When Ce$_3$GeC [Pm$\bar{3}$m] is calculated with r²SCAN, the cell volume (Z = 1) is 118.2 Å³ and the volume per atom is 23.65 Å³.

When ferroelectric lithium niobate [R3c] is calculated with rMS-RPBEl, the cell volume (hexagonal axes) is 329.5 Å³ and the number of atoms in the cell is 30.

When Li$_3$F$_2$Cl [P$\bar{3}$m1] is calculated with PET-MAD-S 1.6 (machine-learned potential), the cell volume is 65.29 Å³, the number of formula units Z is 1 and the volume per atom is 10.88 Å³.

We ran GGA-PBEsol on Mn$_2$Pd$_3$Ag$_5$Au [Cm] and found that its cell volume is 343.2 Å³ and its number of formula units Z is 2.

When KGd(CO$_3$)$_2$ [C2/c] is calculated with r²SCAN, the cell volume (Z = 4) is 534.0 Å³.

When In$_2$Al$_2$AsSb$_3$ [Pmm2] is calculated with PET-OMat-S (machine-learned potential), the cell volume is 251.1 Å³ and the number of formula units Z is 1.

We ran r²SCAN on RbMn$_6$O$_{12}$ [P$\bar{1}$] and found that its cell volume (Z = 2) is 416.9 Å³.

We ran MACE-MPA-0+D3(BJ) (machine-learned potential) on alpha-selenium monobromide (remark: doubtful: it relaxed to a cell whose proportions differ from the given one's by over 8%) and found that its cell volume is 502.9 Å³, its number of atoms in the cell is 16 and its volume per atom is 31.43 Å³.

When Ni$_3$Fe [R$\bar{3}$m] is calculated with EAM (force field), the cell volume (hexagonal axes) is 132.6 Å³ and the number of formula units Z is 3.

When In$_2$Ga$_2$As$_3$Bi [P3m1] is calculated with GGA-PBE, the cell volume is 231.6 Å³ and the number of formula units Z is 1.

We ran GGA-PBE on SnGe$_2$O$_6$ [C222] and found that its cell volume (18 atoms) is 338.0 Å³.

We ran GGA-PBEsol on Sc$_6$HfZr [Pmm2] and found that its cell volume is 183.6 Å³, its number of formula units Z is 1 and its volume per atom is 22.95 Å³.

We ran HSE on Au2CdSnTe4 [I-42m] and found that its cell volume (16 atoms) is 531.7 Å³.

We ran M06-SX on ordered Hf$_{0.5}$Zr$_{0.5}$O$_2$ [I4$_1$/a] and found that its cell volume (24 atoms) is 268.2 Å³ and its volume per atom is 11.17 Å³.

We ran r²SCAN on Li$_6$CuGa$_2$ [R$\bar{3}$m] and found that its cell volume (hexagonal axes) is 391.0 Å³ and its number of formula units Z is 3.

When SnO2 [Pbca] is calculated with rSCAN, the cell volume (Z = 8) is 301.6 Å³.